| compound | space group | method | result |
|---|---|---|---|
| rhombohedral Sc4Ir2Pd | R-3m | DFT-r2SCAN | shortest Sc–Ir distance 2.73 Å; shortest Sc–Pd distance 2.82 Å |
| monoclinic KBa2PuO6 | P21/c | r²SCAN+U | shortest Pu–O distance 1.99 Å; shortest K–O distance 2.61 Å; shortest Ba–O distance 2.65 Å |
| tetragonal Sc5Co4Al | P4/mmm | DFT-r2SCAN | shortest Sc–Co distance 2.67 Å; shortest Sc–Al distance 2.95 Å |
| rhombohedral MnGa | R-3m | DFT-r2SCAN | shortest Mn–Ga distance 2.57 Å; nearest-neighbour Mn–Mn distance 2.61 Å |
| Sc5PdZn4 | P4/mmm | DFT-r2SCAN | shortest Sc–Pd distance 2.85 Å; shortest Sc–Zn distance 2.87 Å |
| monoclinic LaAuBi | C2/m | r²SCAN+rVV10 | nearest-neighbour Au–Au distance 2.74 Å; shortest Au–Bi distance 2.87 Å; shortest La–Au distance 3.23 Å |
| monoclinic Fe2NbSe3 | P21/m | r²SCAN+rVV10 | nearest-neighbour Fe–Fe distance 2.38 Å; shortest Fe–Se distance 2.44 Å; shortest Nb–Se distance 2.54 Å |
| rhombohedral InNbF6 | R-3 | DFT-r2SCAN | shortest Nb–F distance 1.91 Å; shortest In–F distance 2.75 Å |
| monoclinic MoTe3 | P21/c | r²SCAN+rVV10 | shortest Mo–Te distance 2.65 Å |
| Ca2Co2P2N | C2/m | DFT-r2SCAN | shortest Co–N distance 1.80 Å; shortest Co–P distance 2.21 Å; shortest Ca–N distance 2.50 Å |
| orthorhombic Cs2SnSb2 | Ibam | r²SCAN+rVV10 | shortest Sn–Sb distance 2.84 Å; shortest Cs–Sn distance 3.92 Å |
| monoclinic Ag3PtRh3O8 | C2/m | DFT-r2SCAN | shortest Pt–O distance 2.03 Å; shortest Rh–O distance 2.04 Å; shortest Ag–O distance 2.09 Å |
| orthorhombic CaNi2O3(O2) | Pmmn | r²SCAN+U | nearest-neighbour O–O distance 1.47 Å; shortest Ni–O distance 1.81 Å; shortest Ca–O distance 2.30 Å |
| monoclinic Tl3Y2AcSe6 | C2/m | r²SCAN+rVV10 | shortest Y–Se distance 2.88 Å; shortest Ac–Se distance 3.06 Å; shortest Tl–Se distance 3.22 Å |
| hexagonal MgNi2Si | P63/mmc | DFT-r2SCAN | shortest Ni–Si distance 2.31 Å; shortest Mg–Ni distance 2.61 Å |
| Ca2LaMn3O9 | Pnma | r²SCAN+U | shortest Mn–O distance 1.91 Å; shortest Ca–O distance 2.36 Å; shortest La–O distance 2.42 Å |